[r²SCAN+rVV10 with HSE06 band edges] Pm-3m SrTl(110) on P-4m2 InGaP2(112) [zincblende (110)], fit 2 (remark: this method failed a lab check: a barrier's change between two metals on one substrate): electron Schottky barrier = 0.830 eV, hole Schottky barrier = 0.950 eV
[r²SCAN+rVV10 with HSE06 band edges] hexagonal AuSn(0001) on an orthorhombic Sb2S3(100) substrate (remark: this method failed a lab check: a barrier's change between two metals on one substrate): electron Schottky barrier = 0.56 eV, hole Schottky barrier = 1.23 eV
[r²SCAN+rVV10 with HSE06 band edges] P63/mmc Be(0001) on F-43m BeS(110) (remark: this method failed a lab check: a barrier's change between two metals on one substrate): electron Schottky barrier = 1.37 eV, hole Schottky barrier = 2.71 eV
[r²SCAN+rVV10 with HSE06 band edges] cubic Au(100) on a tetragonal KN3(001) substrate (remark: this method failed a lab check: a barrier's change between two metals on one substrate): electron Schottky barrier = 3.09 eV, hole Schottky barrier = 2.43 eV